Calculated properties

At the MACE-MPA-0 (machine-learned potential) level, BeTe (F-43m) shows a unit-cell volume of 185.4 Å³ and a number of atoms in the cell of 8.
At the DFT (LDA) level, cadmium diphosphide (CdP2) (Pna21, orthorhombic) shows a unit-cell volume (Z = 4) of 266.3 Å³.
According to r2SCAN+rVV10, CdGa4Bi4S (R3m) has a unit-cell volume (hexagonal axes) of 906.6 Å³ and a number of formula units Z of 3.
At the DFT-PBE level, CGeSi2 (Pmn21, orthorhombic) shows a unit-cell volume (Z = 2) of 121.7 Å³.
According to DFT-r2SCAN, BaSn2Zn (Cmcm, orthorhombic) has a unit-cell volume of 466.6 Å³, a number of formula units Z of 4 and a volume per atom of 29.16 Å³.
According to r2SCAN+rVV10, Br4F2Rb2Ta (C2/m, monoclinic) has a unit-cell volume of 515.7 Å³, a number of atoms in the cell of 18 and a volume per atom of 28.65 Å³.
According to MACE-MPA-0 (machine-learned potential), Ru7Ti (Fm-3m, cubic) has a unit-cell volume (Z = 4) of 453.6 Å³.
At the DFT-HSE06 level, CO32Sc7V7Zr (Cm, monoclinic) shows a unit-cell volume of 1113 Å³ and a number of formula units Z of 2.